Computed values

NaSb₃O₄Cl₂ [Amm2] by phonons at Γ and the response to a field (r2SCAN+rVV10) → static permittivity, as AMSET was given it 25.9, polar phonon's effective energy 43 meV
Cu₂HfTe₃ [C2/m], temperature: 600, bands: hse06, carriers: holes, doping: 19 by phonons at Γ and the response to a field (r2SCAN+rVV10) → static permittivity, as AMSET was given it 18.5, polar phonon's effective energy 18 meV
PbCu₂O₂ [C2/c] by phonons at Γ and the response to a field (r2SCAN+U) → static permittivity, as AMSET was given it 13.9, polar phonon's effective energy 28 meV
GeSbTe [P3m1], temperature: 300, bands: hse06, carriers: electrons, doping: 19 by phonons at Γ and the response to a field (r2SCAN+rVV10) → static permittivity, as AMSET was given it 66.4, polar phonon's effective energy 16 meV
MgAs₄ [P4₁2₁2], temperature: 300, bands: hse06, carriers: holes, doping: 19 by phonons at Γ and the response to a field (r2SCAN) → static permittivity, as AMSET was given it 14.5, polar phonon's effective energy 23 meV
Ge₃AsP₂ [C2/m] by phonons at Γ and the response to a field (r2SCAN) → static permittivity, as AMSET was given it 10.6, polar phonon's effective energy 33 meV
ordered Sn₀.₅Ge₀.₅Se₀.₅S₀.₅ [Pmc2₁] by phonons at Γ and the response to a field (r2SCAN+rVV10) → static permittivity, as AMSET was given it 26.4, polar phonon's effective energy 27 meV
Bi₂ScS₄Cl [C2/m] by phonons at Γ and the response to a field (r2SCAN+rVV10) → static permittivity, as AMSET was given it 37.8, polar phonon's effective energy 27 meV
MgHgSi2As4 [I-4] by phonons at Γ and the response to a field (r2SCAN) → static permittivity, as AMSET was given it 14.9, polar phonon's effective energy 18 meV
CdGaSbTe [Pca2₁], temperature: 600, bands: hse06, carriers: holes, doping: 19 by phonons at Γ and the response to a field (r2SCAN+rVV10) → static permittivity, as AMSET was given it 12.6, polar phonon's effective energy 22 meV
AgInTeSe [I212121], temperature: 600, bands: hse06, carriers: electrons, doping: 19 by phonons at Γ and the response to a field (r2SCAN+rVV10) → static permittivity, as AMSET was given it 11.9, polar phonon's effective energy 21 meV